First-principles data

Formula	Space group	Method	Result
CoPt₃Cu₂	#65	DFT (r2SCAN)	states at Fermi level with spin-orbit coupling 0.49 per eV per atom; cohesive energy with spin-orbit coupling 4.79 eV/atom
Cs₂Ni₂US₄	#12	DFT (r2SCAN)	states at Fermi level with spin-orbit coupling 0.50 per eV per atom
Rh₁₂Ir₃Pt	#123	DFT (r2SCAN)	states at Fermi level with spin-orbit coupling 1.15 per eV per atom; cohesive energy with spin-orbit coupling 5.49 eV/atom
BaCa₂Pt₉	#166	DFT (r2SCAN)	states at Fermi level with spin-orbit coupling 0.48 per eV per atom
NaCu₂Te₂	#164	DFT (r2SCAN)	states at Fermi level with spin-orbit coupling 0.53 per eV per atom
U₂AsN₂	#164	DFT (r2SCAN)	states at Fermi level with spin-orbit coupling 0.45 per eV per atom
TiW₃Fe₈	#156	DFT (r2SCAN)	states at Fermi level with spin-orbit coupling 0.87 per eV per atom; cohesive energy with spin-orbit coupling 5.28 eV/atom
Hf3In5	Cmmm	DFT (r2SCAN)	states at Fermi level with spin-orbit coupling 0.45 per eV per atom
NiAs-type RhBi	-	DFT (r2SCAN)	states at Fermi level with spin-orbit coupling 0.63 per eV per atom
GdYbCd₂	#225	DFT (r2SCAN)	states at Fermi level with spin-orbit coupling 1.43 per eV per atom
Hf₂Fe₃Ga₄	#69	DFT (r2SCAN)	states at Fermi level with spin-orbit coupling 0.34 per eV per atom
Y3Pt2Zn3	P-62m	DFT (r2SCAN)	states at Fermi level with spin-orbit coupling 0.61 per eV per atom; cohesive energy with spin-orbit coupling 4.16 eV/atom
Cu₂Au₇Al₂	#71	DFT (r2SCAN)	states at Fermi level with spin-orbit coupling 0.27 per eV per atom
Mn2WSi	P4/mmm	DFT (r2SCAN)	states at Fermi level with spin-orbit coupling 0.24 per eV per atom; cohesive energy with spin-orbit coupling 4.74 eV/atom
Ca₃PtGa₃Si₂	#189	DFT (r2SCAN)	states at Fermi level with spin-orbit coupling 0.28 per eV per atom
Fe4Pt5Zn	P4/mmm	DFT (r2SCAN)	states at Fermi level with spin-orbit coupling 0.54 per eV per atom; cohesive energy with spin-orbit coupling 4.94 eV/atom
HfMnSi2	Pbam	DFT (r2SCAN)	states at Fermi level with spin-orbit coupling 0.24 per eV per atom; cohesive energy with spin-orbit coupling 5.25 eV/atom
LaY₅Au₆	#65	DFT (r2SCAN)	states at Fermi level with spin-orbit coupling 0.56 per eV per atom
Gd3Mg3AuTl2	P-62m	DFT (r2SCAN)	states at Fermi level with spin-orbit coupling 0.49 per eV per atom
PdAg₅Au₄	#123	DFT (r2SCAN)	states at Fermi level with spin-orbit coupling 0.28 per eV per atom
Ti₅Os₄Be	#123	DFT (r2SCAN)	states at Fermi level with spin-orbit coupling 0.12 per eV per atom; cohesive energy with spin-orbit coupling 6.50 eV/atom
Ni₁₃Ir₃	#38	DFT (r2SCAN)	states at Fermi level with spin-orbit coupling 1.21 per eV per atom; cohesive energy with spin-orbit coupling 4.89 eV/atom
Pt₂CuB	#63	DFT (r2SCAN)	states at Fermi level with spin-orbit coupling 0.26 per eV per atom; cohesive energy with spin-orbit coupling 5.33 eV/atom
HfAsS	#71	DFT (r2SCAN)	states at Fermi level with spin-orbit coupling 0.16 per eV per atom